Formula & Space group & Method & Remark & Result \\
\hline
marcasite-type OsP2 & Pnnm, #58 & DFT (r2SCAN) & - & phonon cutoff frequency 538 cm^-1; average phonon wavenumber 304 cm^-1; Debye temperature θ_D from the average phonon frequency 584 K; widest phononic band gap 9 cm^-1; ZPVE 56.6 meV atom⁻¹; mass-specific isochoric heat capacity at 298 K 0.244 kJ/(kg K) \\
TlPdF3 & Pm-3m, #221 & DFT (r2SCAN) & - & phonon cutoff frequency 477 cm^-1; ω_LO,max at Γ 477 cm^-1; average phonon wavenumber 173 cm^-1; Debye temperature θ_D from the average phonon frequency 332 K; widest phononic band gap 106 cm^-1; ZPVE 32.2 meV atom⁻¹ \\
Ag2HgSiSe3S & Cm, #8 & r2SCAN+rVV10 & - & phonon cutoff frequency 530 cm^-1; ω_LO,max at Γ 530 cm^-1; average phonon wavenumber 157 cm^-1; Debye temperature θ_D from the average phonon frequency 302 K; widest phononic band gap 108 cm^-1; ZPVE 29.3 meV atom⁻¹ \\
MnMo2O8 & P-1 & r2SCAN+U+rVV10 & - & phonon cutoff frequency 1054 cm^-1; ω_LO,max at Γ 1052 cm^-1; average phonon wavenumber 423 cm^-1; Debye temperature θ_D from the average phonon frequency 812 K; widest phononic band gap 157 cm^-1; ZPVE 78.7 meV atom⁻¹ \\
Ba3MgIrO6 & R-3c & DFT (r2SCAN) & may be too low, without LO-TO splitting & phonon cutoff frequency 624 cm^-1 \\
K2FeP2O7 & P-42_1m, #113 & r2SCAN+U & - & phonon cutoff frequency 1233 cm^-1; ω_LO,max at Γ 1231 cm^-1; average phonon wavenumber 433 cm^-1; Debye temperature θ_D from the average phonon frequency 831 K; widest phononic band gap 194 cm^-1; ZPVE 80.6 meV atom⁻¹ \\
YAgW2O8 & C2/m, #12 & DFT (r2SCAN) & - & phonon cutoff frequency 965 cm^-1; ω_LO,max at Γ 961 cm^-1; average phonon wavenumber 361 cm^-1; Debye temperature θ_D from the average phonon frequency 693 K; widest phononic band gap 39 cm^-1; ZPVE 67.2 meV atom⁻¹ \\
GeAs4Se8 & F-43m, #216 & r2SCAN+rVV10 & - & phonon cutoff frequency 273 cm^-1; ω_LO,max at Γ 272 cm^-1; average phonon wavenumber 134 cm^-1; Debye temperature θ_D from the average phonon frequency 256 K; widest phononic band gap 16 cm^-1; ZPVE 24.8 meV atom⁻¹ \\